Computed values

| compound | space group | case | functional | result |
|---|---|---|---|---|
| B2 AlSc | - | XPS Sc 2p signal, reference: scandium, in space group 194 | r2SCAN | binding energy from the Fermi level 398.48 eV; binding energy shift 0.18 eV; initial state part of the shift 0.04 eV; screening part of the shift 0.14 eV |
| La2BiO2 | I4/mmm | La 3d5/2 core level | HSE06 | binding energy from the Fermi level 826.67 eV |
| orthorhombic MoHfGe | #62 | XPS Mo 3d signal, reference: molybdenum, in space group 229 | r2SCAN | binding energy from the Fermi level 227.73 eV; binding energy shift -0.17 eV; initial state part of the shift -0.04 eV; screening part of the shift -0.13 eV |
| orthorhombic AlAu | #62 | XPS Au 4f7/2 signal | HSE06 | binding energy from the Fermi level 84.53 eV |
| cubic NiV3 | #223 | XPS Ni 2p signal, reference: NiAl, in space group 221 | r2SCAN | binding energy from the Fermi level 853.08 eV; binding energy shift 0.28 eV; initial state part of the shift 0.64 eV; screening part of the shift -0.36 eV |
| C16 FeZr2 | - | XPS Zr 3d signal, reference: zirconium, in space group 194 | r2SCAN | binding energy from the Fermi level 178.40 eV; binding energy shift -0.40 eV; initial state part of the shift -0.40 eV; screening part of the shift 0.00 eV |
| beta-Pt3Nb | - | XPS Nb 3d signal, reference: niobium, in space group 229 | r2SCAN | binding energy from the Fermi level 204.26 eV; binding energy shift 1.96 eV; initial state part of the shift 2.05 eV; screening part of the shift -0.09 eV |